According to r2SCAN, NiGa4SiS4 (space group I-4) has a cell volume of 388.2 Å³ and a number of formula units Z of 2.
According to r2SCAN, Cd2HgS3 (space group P63mc) has a volume of the unit cell (Z = 2) of 307.4 Å³.
At the PBE level, SnGe (space group P63mc) shows a unit cell volume of 119.2 Å³ and a number of formula units Z of 2.
According to PET-OMat-S (machine-learned potential), Ti4CuInN2 (space group P-6m2) has a cell volume V (Z = 1) of 108.6 Å³.
According to rev-vdW-DF2, Y4AgAl3 (space group Pmmm) has a cell volume of 186.3 Å³ and a number of atoms in the cell of 8.
According to r2SCAN, CaAuGa (space group Imm2) has a conventional cell volume (Z = 4) of 256.2 Å³.
According to PET-OMat-S (machine-learned potential), YScTe (space group P4/nmm) has a volume of the unit cell (Z = 2) of 151.2 Å³.
At the PET-OMat-S (machine-learned potential) level, BaCa3Se4 (space group Imma) shows a unit cell volume of 946.8 Å³ and a number of formula units Z of 4.